Crystal; Space group; System; Theory; Remark; Result
Pt2In2Te5; I4/mmm; -; r²SCAN+rVV10; -; formation energy -0.12 eV per atom
K3Cu3As2; R-3m; -; r²SCAN with spin–orbit coupling; The undoped crystal's own electrons and holes change the coefficient by 10 μV/K or more up to 10¹⁸ per cm³ at 900 K, and the second set's often at heavier doping and lower temperature too. Those values hang on the gap, and on giving electrons and holes the same relaxation time. r2SCAN usually makes a gap too narrow. HSE06 gives these bands a gap of 2.04 eV; undoped thermopower S at 900 K with relaxation time inversely proportional to the DOS -770 uV/K
PtCoIr2; P4mm; spiral order, spins rotating in 90° steps; r²SCAN; doubtful; relative energy vs. the run started with all spins parallel 86.41 meV per Co atom
Cu3PdBa2Sb4; P-4m2; -; r²SCAN; -; D(E_F) 0.39 per eV per atom
Cu4ZrSi2; P42/mnm; -; r²SCAN with the coupling to phonons; -; Sommerfeld constant from r2SCAN with any spin-orbit coupling correction included 6.53 mJ/(mol K²)
Pd3Te2; Ia-3d; -; r²SCAN; -; formation energy -0.21 eV per atom
bixbyite In2O3; Ia-3; Ge on In's site next to N on O's site; r²SCAN; -; "E_bind (energy cost of separating the pair) for (Ge(In)–N(O))^{+3} from Ge(In)^{+1} + N(O)^{+2} 0.28 eV; E_bind (energy cost of separating the pair) for (Ge(In)–N(O))^{0} from Ge(In)^{+1} + N(O)^{-1} 0.62 eV"
Y8Sb3Te4S; R-3m; -; r²SCAN+rVV10; -; D(E_F) 0.36 per eV per atom